DFT results

With DFT-LDA, we obtain for rhombohedral V2AuC (R-3m) a unit cell volume (hexagonal axes) of 143.4 Å³ and a number of atoms in the cell of 12. Calculations on monoclinic MgAl6O10 (Cm) with r2SCAN meta-GGA yield a unit-cell volume (136 atoms) of 1266 Å³ and a volume per atom of 9.310 Å³. Calculations on Ge with RPBE yield a unit cell volume (8 atoms) of 196.1 Å³ and a volume per atom of 24.51 Å³. Calculations on Ga3Al5 (Fmmm) with r2SCAN meta-GGA yield a unit cell volume of 523.5 Å³ and a number of formula units Z of 4.